Simulation summary

monoclinic ordered Bi2Te1.5Se1.5 in Cm by HSE06 + SOC -> undoped conductivity over relaxation time (third, 300 K) 0.0086 ×10¹⁸ per Ω m s, undoped conductivity over relaxation time (third, 600 K) 0.20 ×10¹⁸ per Ω m s, undoped conductivity over relaxation time (third, 900 K) 0.69 ×10¹⁸ per Ω m s
ZnBeO2 in I-42d by DFT-r2SCAN -> energy of formation -2.3 eV/atom
monoclinic BaCo2O7Sn2 in C2/m by r²SCAN+U -> nearest neighbours (Sn–O) 2.02 Å, nearest neighbours (Co–O) 2.09 Å, nearest neighbours (Ba–O) 2.94 Å
Cr4Fe in I4/m by MACE-MPA-0 (machine-learned potential) -> bulk modulus 188 GPa